First-principles data

compound & symmetry & case & method & result \\
\hline
ZrVP & Pnma & - & r2SCAN & ρ(300 K) for 8 nm × 8 nm wire (r2SCAN, SOC-corrected where applicable) 65.9 μΩ cm; Drude relaxation time at 300 K (r2SCAN, with any spin-orbit correction) 15.3 fs; ρ$_{ph}$(77 K) from Ziman's formula (r2SCAN, with any SOC correction) 3.77 μΩ cm; plasma frequency (r2SCAN, with any SOC correction) 2.73 eV; relative increase in electron-phonon resistivity with temperature at 300 K in r²SCAN (spin-orbit correction included, if any) 0.403 % per K; resistivity anisotropy ρ$_{max}$/ρ$_{min}$ (r2SCAN, with any spin-orbit correction) 1.22 \\
GaTi$_{3}$N$_{2}$ & P6$_{3}$/mmc & - & r2SCAN & ρ(300 K) for 8 nm × 8 nm wire (r2SCAN, SOC-corrected where applicable) 92.0 μΩ cm; Drude relaxation time at 300 K (r2SCAN, with any spin-orbit correction) 8.4 fs; ρ$_{ph}$(77 K) from Ziman's formula (r2SCAN, with any SOC correction) 5.25 μΩ cm; plasma frequency (r2SCAN, with any SOC correction) 2.77 eV; relative increase in electron-phonon resistivity with temperature at 300 K in r²SCAN (spin-orbit correction included, if any) 0.463 % per K; resistivity anisotropy ρ$_{max}$/ρ$_{min}$ (r2SCAN, with any spin-orbit correction) 1.10 \\
Sc$_{2}$Nb$_{2}$AlC$_{3}$ & P6$_{3}$/mmc & spin-orbit: if heavy & r2SCAN & ρ(300 K) for 8 nm × 8 nm wire (r2SCAN, SOC-corrected where applicable) 49.4 μΩ cm \\